DFT results

When RbGdMnSe3 (space group Cmcm) is calculated with DFT-r2SCAN, the average on-site plus induced spin moment μs per Gd is 6.98 Bohr magnetons and the average on-site plus induced spin moment μs per Mn is 4.86 Bohr magnetons.